crystal, symmetry, method, result
trigonal Mo4Si2CN, P-3m1, HISS, cell volume V 97.99 Å³; number of atoms in the cell 8
orthorhombic LaBiGa2O6, Imm2, optB88-vdW, unit-cell volume (20 atoms) 245.0 Å³; volume per atom 12.25 Å³
PbSi4C5, P3m1, PET-OMAD-S (machine-learned potential), volume of the conventional unit cell (Z = 1) 117.3 Å³
tetragonal La11Sn10, I4/mmm, r2SCAN, conventional cell volume 2754 Å³; number of formula units Z 4
cubic TiGe, P213, BEEF-vdW, cell volume V (8 atoms) 132.3 Å³
tetragonal NbMo2Pt, P42/mmc, MACE-MPA-0 (machine-learned potential), unit cell volume 129.3 Å³; number of atoms in the cell 8; volume per atom 16.17 Å³
hexagonal Li2TiAgB4, P-6m2, r2SCAN+rVV10, conventional cell volume (Z = 1) 84.80 Å³
cubic NiAg27In4, Pm-3m, r2SCAN, conventional cell volume 562.6 Å³; number of atoms in the cell 32
tetragonal ordered PbZr0.5Ti0.5O3, P4mm, PBEsol, cell volume V (10 atoms) 135.4 Å³
orthorhombic Sc2TiO5, Cmcm, r2SCAN+D3(BJ), cell volume V 396.4 Å³; number of formula units Z 4
Ni2PtGe, I4/mcm, r2SCAN, volume of the conventional unit cell (Z = 4) 201.0 Å³
tetragonal Sr2IrSnO6, P4/mmm, PBEsol, volume of the unit cell 128.7 Å³; number of atoms in the cell 10
Zn2GeSiN4, P21, r2SCAN, cell volume V 172.6 Å³; number of formula units Z 2; volume per atom 10.79 Å³
tetragonal Ta5Co, P4/mmm, PET-OMat-S (machine-learned potential), unit cell volume (Z = 1) 101.6 Å³
trigonal Pt2InTe3, P-3m1, r2SCAN+rVV10, cell volume V 297.6 Å³; number of atoms in the cell 12; volume per atom 24.80 Å³
trigonal CdHgZnTe3, P3m1, PET-MAD-S 1.6 (machine-learned potential), unit cell volume (6 atoms) 198.1 Å³
orthorhombic HfNb3Pt8, Immm, SevenNet-l3i5 (machine-learned potential), unit cell volume (24 atoms) 403.4 Å³
triclinic C16H12F3NO4S, P-1, r2SCAN+rVV10, cell volume V (Z = 2) 737.8 Å³
cubic NiCu2Al, F-43m, PBEsol, unit cell volume 185.4 Å³; number of atoms in the cell 16
dolomite-type BaTi(BO3)2, R-3, r2SCAN, "volume of the unit cell (hexagonal axes, 30 atoms) 360.9 Å³"
GdHf2TaB6, Pm, r2SCAN, volume of the unit cell 119.7 Å³; number of atoms in the cell 10; volume per atom 11.97 Å³
rhombohedral InLaPd2, R-3m, r2SCAN-L, "volume of the conventional unit cell (hexagonal axes, 12 atoms) 270.4 Å³"
trigonal AgTi2TaS6, P-31m, r2SCAN+rVV10, unit-cell volume (Z = 1) 193.6 Å³
hexagonal Y6Pd2Si, P-62m, r2SCAN, unit cell volume (Z = 1) 230.0 Å³
monoclinic CuZnBS3, Cc, HSEsol, unit cell volume 373.9 Å³; number of formula units Z 4
tetragonal HfTi5Si4, P4/m, PBEsol, unit-cell volume 152.7 Å³; number of formula units Z 1
TiNiPb, P-4m2, PBEsol, cell volume (Z = 18) 955.3 Å³; volume per atom 17.69 Å³
zinc-blende gallium monoarsenide, F-43m, r2SCAN, conventional cell volume (Z = 4) 181.9 Å³
Sn3SiC4, P-43m, PET-MAD-S 1.6 (machine-learned potential), unit-cell volume (8 atoms) 115.7 Å³
rhombohedral Ba3CaSi8, R32, MACE-MPA-0 (machine-learned potential), volume of the conventional unit cell (hexagonal axes) 879.3 Å³; number of formula units Z 3
monoclinic SnMoS2Se2, Cm, LDA, volume of the conventional unit cell 249.3 Å³; number of atoms in the cell 12
tetragonal Cs2PaSeI5, I4mm, r2SCAN+rVV10, unit-cell volume (18 atoms) 788.8 Å³; volume per atom 43.82 Å³